Computed values

BaMoCoP2 (space group I-4m2) by r2SCAN+SOC -> MAE 0.046 meV per magnetic atom
LaCoNi (space group P-6m2) by r2SCAN+SOC -> MAE 0.13 meV per magnetic atom
Co5Pd (space group Cmmm) by r2SCAN+SOC -> MAE 0.071 meV per magnetic atom, magnetic hardness parameter √(K/(μ₀M_s²)) 0.62, theoretical (BH)_max 529 kJ/m³, spin magnetization 1.63 T
Mg15Mn (space group P-6m2) by r2SCAN+SOC -> MAE -0.034 meV per magnetic atom, spin magnetization 0.14 T
MgTi2S4 (space group C2/m) by r2SCAN+SOC -> MAE 0.012 meV per magnetic atom, spin magnetization 0.18 T